## BaSbO2Cl (No. 63)
DFT (r2SCAN) results
vibrational entropy (50 K): 18.5 J/(mol K)
vibrational entropy (100 K): 53.5 J/(mol K)
vibrational entropy (200 K): 109.5 J/(mol K)
vibrational entropy (298 K): 150.0 J/(mol K)
vibrational entropy (600 K): 230.5 J/(mol K)
vibrational entropy (1000 K): 293.0 J/(mol K)

## FePt5Cu2 (No. 139)
DFT (r2SCAN) results
energy above hull: 11 meV/atom
cohesive energy: 5.34 eV/atom
states at Fermi level: 0.50 per eV per atom
unenhanced Sommerfeld coefficient: 9.52 mJ/(mol K²)
density: 17.09 g/cm³
formation energy with spin-orbit coupling: -0.212 eV/atom

## TiRu3O8 (Immm)
PBEsol+DMFT results
electronic heat capacity coefficient γ: 43.57 mJ/(mol K²)

## In3PAsSb (No. 156)
DFT (r2SCAN) results
lowest optical phonon at the zone centre (negative if imaginary): 35.14 cm⁻¹
mean linear thermal expansion coefficient at 300 K: 5.352 10⁻⁶/K
thermal expansion coefficient across the c axis at 300 K: 5.547 10⁻⁶/K
thermal expansion coefficient along the c axis at 300 K: 4.963 10⁻⁶/K
mean Grüneisen parameter at 300 K: 0.656
heat capacity at constant pressure at 300 K: 142.02 J/(mol K)

## HfTiSeTe3 (Pm)
PBEsol+DMFT results
electronic heat capacity coefficient γ: 4.482 mJ/(mol K²)

## Ti2Co7 (No. 12)
PBEsol+DMFT results
electronic heat capacity coefficient γ: 94.23 mJ/(mol K²)

## BaRh2Zn3 (No. 63)
DFT (r2SCAN) results
energy above hull: 0.0 meV/atom
cohesive energy: 3.32 eV/atom
states at Fermi level: 0.36 per eV per atom
unenhanced Sommerfeld coefficient: 5.16 mJ/(mol K²)
density: 7.71 g/cm³

## YNbPt6 (No. 123)
DFT (r2SCAN) results
energy above hull: 0.0 meV/atom
cohesive energy: 6.47 eV/atom
states at Fermi level: 0.17 per eV per atom
unenhanced Sommerfeld coefficient: 3.12 mJ/(mol K²)
density: 17.08 g/cm³
formation energy with spin-orbit coupling: -0.860 eV/atom

## amorphous Fe89Ta11
DFT (r2SCAN) results
remark: a learned potential made the glass; some cells are partly ordered
vibrational entropy at 300 K: 3.66 k_B per atom
zero-point energy: 35.7 meV/atom

## LiAgCu4Ga2S8 (Amm2)
PBEsol+DMFT results
electronic heat capacity coefficient γ: 24.29 mJ/(mol K²)

## La2SiN3 (No. 64)
DFT (r2SCAN) results
energy above hull: 35 meV/atom
cohesive energy: 5.99 eV/atom
states at Fermi level: 0.31 per eV per atom
unenhanced Sommerfeld coefficient: 4.38 mJ/(mol K²)
density: 6.44 g/cm³

## V2CrPd (No. 123)
DFT (r2SCAN) results
energy above hull: 76 meV/atom
cohesive energy: 4.31 eV/atom
states at Fermi level: 0.93 per eV per atom
unenhanced Sommerfeld coefficient: 8.80 mJ/(mol K²)
density: 7.88 g/cm³

## ZrWRh6 (No. 123)
DFT (r2SCAN) results
energy above hull: 0.0 meV/atom
cohesive energy: 6.31 eV/atom
states at Fermi level: 0.54 per eV per atom
unenhanced Sommerfeld coefficient: 10.16 mJ/(mol K²)
density: 12.69 g/cm³
formation energy with spin-orbit coupling: -0.518 eV/atom

## Pd3Au2Al4 (No. 12)
DFT (r2SCAN) results
energy above hull: 99 meV/atom
cohesive energy: 4.35 eV/atom
states at Fermi level: 0.23 per eV per atom
unenhanced Sommerfeld coefficient: 4.86 mJ/(mol K²)
density: 10.09 g/cm³
formation energy with spin-orbit coupling: -0.636 eV/atom

## Li2NbO3 (No. 12)
DFT (r2SCAN) results
isochoric heat capacity (50 K): 9.6 J/(mol K)
isochoric heat capacity (100 K): 38.4 J/(mol K)
isochoric heat capacity (200 K): 88.8 J/(mol K)
isochoric heat capacity (298 K): 114.6 J/(mol K)
isochoric heat capacity (600 K): 139.2 J/(mol K)
isochoric heat capacity (1000 K): 145.8 J/(mol K)

## Zr2VFe5B2 (No. 127)
DFT (r2SCAN) results
energy above hull: 209 meV/atom
cohesive energy: 5.41 eV/atom
states at Fermi level: 0.75 per eV per atom
unenhanced Sommerfeld coefficient: 17.7 mJ/(mol K²)
density: 7.50 g/cm³

## MgCoF4 (No. 109)
r2SCAN+U results
isochoric heat capacity (50 K): 15.6 J/(mol K)
isochoric heat capacity (100 K): 51.6 J/(mol K)
isochoric heat capacity (200 K): 102.6 J/(mol K)
isochoric heat capacity (298 K): 124.2 J/(mol K)
isochoric heat capacity (600 K): 142.2 J/(mol K)
isochoric heat capacity (1000 K): 147.0 J/(mol K)

## Rh4NiCu (No. 156), -1.6% axial strain in the [0001] direction
PBEsol+DMFT results
electronic heat capacity coefficient γ: 44.892 mJ/(mol K²)

## manganese disulfide (MnS2) (No. 227)
DFT (r2SCAN) results
energy above hull: 9 meV/atom
cohesive energy: 3.82 eV/atom
states at Fermi level: 0.02 per eV per atom
unenhanced Sommerfeld coefficient: 0.15 mJ/(mol K²)
density: 3.55 g/cm³
experiment: MnS2 (hauerite, Pa-3): density 3.46 g/cm³ (specific gravity)

## MoWC2 (P63/mmc)
PBEsol+DMFT results
electronic heat capacity coefficient γ: 2.312 mJ/(mol K²)

## Ir3Si (No. 140)
DFT (PBEsol) results
lowest optical phonon at the zone centre (negative if imaginary): 57.92 cm⁻¹
mean linear thermal expansion coefficient at 300 K: 6.618 10⁻⁶/K
mean Grüneisen parameter at 300 K: 2.330
heat capacity at constant pressure at 300 K: 94.80 J/(mol K)
entropy at 298.15 K: 126.40 J/(mol K)

## Pr7SiBr12 (No. 148)
r2SCAN+rVV10 results
energy above hull: 19 meV/atom
states at Fermi level: 0.40 per eV per atom
unenhanced Sommerfeld coefficient: 18.8 mJ/(mol K²)
density: 4.91 g/cm³

## Na2SrGdF8 (I-4m2)
DFT (r2SCAN) results
energy above hull: 67 meV/atom
cohesive energy: 4.72 eV/atom
states at Fermi level: 0.63 per eV per atom
unenhanced Sommerfeld coefficient: 17.8 mJ/(mol K²)
density: 4.32 g/cm³

## TiZn3 (No. 194), lattice fixed to that of ZrZn3
PBEsol+DMFT results
electronic heat capacity coefficient γ: 9.096 mJ/(mol K²)

## La4NiAl12 (No. 229)
DFT (r2SCAN) results
energy above hull: 114 meV/atom
cohesive energy: 4.15 eV/atom
states at Fermi level: 0.28 per eV per atom
unenhanced Sommerfeld coefficient: 11.1 mJ/(mol K²)
density: 4.44 g/cm³

## La3RhAg2 (No. 65)
DFT (r2SCAN) results
energy above hull: 47 meV/atom
cohesive energy: 4.25 eV/atom
states at Fermi level: 0.86 per eV per atom
unenhanced Sommerfeld coefficient: 12.18 mJ/(mol K²)
density: 7.88 g/cm³

## wolframite-type scandium niobate (ScNbO4) (No. 13)
r2SCAN, harmonic, at constant volume results
harmonic heat capacity at 298 K by r2SCAN: 111.6 J/(mol K)

## Ca2Ni7ZnAs3 (No. 119)
DFT (r2SCAN) results
energy above hull: 28 meV/atom
cohesive energy: 4.12 eV/atom
states at Fermi level: 0.55 per eV per atom
unenhanced Sommerfeld coefficient: 16.9 mJ/(mol K²)
density: 6.72 g/cm³

## AuSn2 with 1/8 of the Au sublattice occupied by Fe and 2/16 of the Sn sublattice by Bi
DFT (r2SCAN) results
volume change on forming from the elements: -0.09 %
heat of formation: -0.1028 eV/atom
energy above competing phases: 0.0472 eV/atom

## LaCuGa6 (P4/mmm)
DFT (r2SCAN) results
energy above hull: 0.0 meV/atom
cohesive energy: 3.54 eV/atom
states at Fermi level: 0.19 per eV per atom
unenhanced Sommerfeld coefficient: 3.60 mJ/(mol K²)
density: 6.96 g/cm³

## amorphous Se51Ge27As22
r2SCAN+rVV10 results
remark: a learned potential made the glass
vibrational entropy at 300 K: 4.73 k_B per atom
zero-point energy: 28.2 meV/atom

## HfTiZnN (No. 63)
PBEsol+DMFT results
electronic heat capacity coefficient γ: 5.044 mJ/(mol K²)